r2SCAN run on Ta₅W₂ [R-3m, rhombohedral] (remark: 60% if the elements aren't told apart) finished: Wulff area ratio A_{hkl}/A_total for the dominant form = 36 %
r2SCAN run on TiW₂Si₃O₁₄ [C2, monoclinic] finished: Wulff area ratio A_{hkl}/A_total for the dominant form = 83 %
r2SCAN+rVV10 run on Rh₂AgZn₃ [Cmmm, orthorhombic] (remark: 52% if the elements aren't told apart) finished: Wulff area ratio A_{hkl}/A_total for the dominant form = 36 %